Simulation summary

## As2SO6 (space group P21212), Se on As's site
r2SCAN+rVV10 with HSE06 band edges results
unpaired-electron count n_unp at a net charge of +1: 0.00
unpaired-electron count n_unp at a net charge of 0: 1
unpaired-electron count n_unp at a net charge of -1: 0.00
unpaired-electron count n_unp at a net charge of -3: 0.00

## Sr4PtTi3O12 (space group P4/m), holes
r2SCAN with spin–orbit coupling results
remark: The undoped crystal's own electrons and holes change the coefficient by 10 μV/K or more up to 10¹⁸ per cm³ at 900 K, and the second set's often at heavier doping and lower temperature too. Those values hang on the gap, and on giving electrons and holes the same relaxation time. r2SCAN usually makes a gap too narrow. HSE06 gives these bands a gap of 2.66 eV
peak thermoelectric power factor per relaxation time at 300 K: 7.9 ×10¹⁰ W/(m K² s)
peak thermoelectric power factor per relaxation time at 600 K: 12 ×10¹⁰ W/(m K² s)
peak thermoelectric power factor per relaxation time at 900 K: 13 ×10¹⁰ W/(m K² s)

## K₈Bi₂Se (space group Immm, no. 71)
r2SCAN+rVV10 results
phonon cutoff frequency: 165 cm-1
highest Γ-point LO phonon wavenumber: 162 cm-1
⟨ωph⟩: 85 cm-1
Debye temperature from the mean phonon frequency: 163 K
maximum phonon gap: 0 cm-1
ZPE: 15.8 meV atom⁻¹

## 4H-silicon carbide, Al–O defect pair (Al_Si–Oᵢ)
HSE06 results
metastable (2-/3-) level relative to the valence band maximum: 2.17 eV
metastable (2-/3-) level's depth below the conduction band minimum: 0.97 eV

## RbLi2CeI6 (space group R3)
r2SCAN+U results
site-resolved magnetic moment (Ce): 1.03 μ_B

## Ag₇SeS₂F₂ (space group Imm2, no. 44)
r2SCAN results
unscreened Drude plasma energy: 1.67 eV
lowest unscreened intraband plasma energy over electric-field directions: 0.79 eV
energy of the lowest plasmon mode: 1.44 eV
energy width of the transparent range above the plasmon: 0.00 eV
solar absorptance of an opaque sample: 74 %
visible light transmittance of a 10 nm film: 67 %

## HgCd₄S₅ (space group R3m, no. 160)
r2SCAN+rVV10 results
average volume per atom: 25.1 Å³/atom

## Sr₂CrRuO₆ (space group C2/m, no. 12)
r2SCAN+U results
electron mass parallel to the b-axis: 1.6 m0
effective mass mn* for electrons 11° away from the c axis: 1.7 m0
effective electron mass at 11° to the a* axis: 2.1 m0

## MgGe(BO₃)₂ (space group R3̄, no. 148)
HSE06 results
average volume per atom: 8.7 Å³/atom

## tetragonal LaCuOSe(102)/cubic GeTe(110) interface
r2SCAN+rVV10 results
ideal work of separation (W_sep): 0.601 J m⁻²
smallest cross-interface atomic separation: 2.53 Å
interface dipole potential: -0.813 eV

## BaSbO2Cl (space group Cmcm), at 300 K
r2SCAN results
κL along a in a single 100 nm grain: 2.3 W/(m K)
grain-interior phonon thermal conductivity parallel to b at 100 nm grain size: 1.1 W/(m K)
κL along c in a single 100 nm grain: 5.9 W/(m K)

## hafnium carbodiimide (Hf(CN₂)₂) (space group Pbcn, no. 60)
r2SCAN results
ε∞ (r2SCAN): 4.11

## ScInN₂ (space group Pmmn, no. 59), under an applied pressure of 2 GPa
r2SCAN results
longest N bond length in the first coordination shell: 2.329 Å
change in cell volume: -0.982 %

## Mg₂IrAg (space group P4/mmm, no. 123)
r2SCAN results
DOS at the Fermi level: 0.29 per eV per atom

## BeCN2 (space group I-42d), interstitial N
HSE06 results
(+/0) level relative to the valence band maximum: 1.64 eV
(+/0) level's depth below the conduction band minimum: 4.16 eV
(0/-) level relative to the valence band maximum: 1.98 eV
(0/-) level's depth below the conduction band minimum: 3.83 eV
(-/2-) level relative to the valence band maximum: 4.33 eV
(-/2-) level's depth below the conduction band minimum: 1.48 eV

## sodium antimonite (NaSbO₂) (space group C2/c, no. 15)
r2SCAN results
static relative permittivity: 18.3